Simulation summary

At the r2SCAN+rVV10 level, rhombohedral MgY₃Sr₃Te₈ (R-3m) shows a formation energy per atom of -1.69 eV atom⁻¹.
At the LDA level, trigonal La₂SeSHF (P3m1) (m/n superlattice, m = 1, n = 1) (remark: doubtful: it includes the strain energy of another functional's geometry) shows a formation energy per atom of -2.44 eV atom⁻¹.
According to rev-vdW-DF2, trigonal Re₂WS₂Se₄ (P3m1) has a formation energy per atom of -0.36 eV atom⁻¹.
At the r2SCAN level, monoclinic NiLa₂SiN (P2₁/m) shows a formation energy per atom of -0.98 eV atom⁻¹.
At the r2SCAN+rVV10 level, tetragonal BiMnBaF (P4/nmm) shows a formation energy per atom of -1.98 eV atom⁻¹.
According to r2SCAN, orthorhombic GaRh₂Y₆ (Immm) has a formation energy per atom of -0.61 eV atom⁻¹.
According to r2SCAN, delafossite CuYO₂ (R-3m) has a formation energy per atom of -2.59 eV atom⁻¹.
At the PBEsol level, Nb2CoIrSi2 (P-4m2) (2 + 2 superlattice) shows a formation energy per atom of -0.70 eV atom⁻¹.